When Ti2AlC MAX phase (space group P63/mmc) is calculated with r2SCAN, the unit cell volume is 110.8 Å³ and the number of atoms in the cell is 8.
When Sm2O2(CN2) (space group P-3m1) is calculated with r2SCAN, the unit cell volume (Z = 1) is 104.9 Å³.
We ran r2SCAN on HgNa₂Sr₂ (space group I4/mmm, No. 139) and found that its unit cell volume is 385.0 Å³ and its number of atoms in the cell is 10.
We ran r2SCAN+U on Ag₂CsF₆Fe (space group F4̄3m, No. 216) and found that its unit cell volume (Z = 4) is 645.6 Å³.
We ran PBEsol+D3(BJ) on Cd3SSe2 (space group I-4m2) and found that its unit cell volume (Z = 2) is 312.3 Å³ and its volume per atom is 26.02 Å³.
We ran r2SCAN on CaGe₂S₃ (space group P3̄m1, No. 164) and found that its unit cell volume is 126.7 Å³ and its number of formula units Z is 1.
We ran r2SCAN on CoMnZn (space group P3m1, No. 156) and found that its unit cell volume (Z = 1) is 38.19 Å³ and its volume per atom is 12.73 Å³.
When Al₂CuNi (space group R3m, No. 160) is calculated with r2SCAN, the unit cell volume (hexagonal axes) is 156.6 Å³ and the number of formula units Z is 3.
When As₃K₄PSi₂ (space group Cm, No. 8) is calculated with MACE-MPA-0+D3(BJ) (machine-learned potential), the unit cell volume is 559.2 Å³ and the number of formula units Z is 2.
We ran r2SCAN on GeO₃Pb (space group R3̄, No. 148) and found that its unit cell volume (hexagonal axes, Z = 18) is 1543 Å³.
When rocksalt CsH is calculated with PBE, the unit cell volume is 265.8 Å³, the number of formula units Z is 4 and the volume per atom is 33.22 Å³.
We ran r2SCAN on BaMg₆Zn₄ (space group P6̄m2, No. 187) and found that its unit cell volume (11 atoms) is 240.1 Å³.